Crystal, Space group, Case, Functional, E_vac − EF [eV]
cubic ScIr2Al, Fm-3m, (110) surface, PBEsol, 4.42